DFT results

compound	symmetry	theory	unit cell volume [Å³]	number of formula units Z	volume per atom [Å³]
Ca$_2$BiH	P4/nmm	r²SCAN+rVV10	187.2	2	23.40